First-principles data

| compound | space group | method | result |
|---|---|---|---|
| MgO4V2 | I41/a, no. 88 | r2SCAN+U | total magnetic moment 0.00 μB per formula unit |
| CeB4 | P4/mbm | AM05 | total magnetic moment 0.00 μB/formula unit |